orthorhombic ScPdYSe₃ (space group No. 63); r2SCAN; distance to the convex hull 106 meV atom⁻¹; cohesive energy per atom 4.94 eV atom⁻¹; mass per unit volume 6.28 g/cm^3
monoclinic NpPdCd₂O₆ (space group No. 12); r2SCAN+U; distance to the convex hull 32 meV atom⁻¹; mass per unit volume 7.94 g/cm^3